First-principles data

Crystal; Symmetry; Method; Result
NiCuAl; P3m1; WC; unit-cell volume (Z = 2) 71.73 Å³
monoclinic CdHg₂ZnS₄; No. 5; Stillinger-Weber (force field); "unit cell volume (16 atoms) 378.5 Å³; volume per atom 23.65 Å³"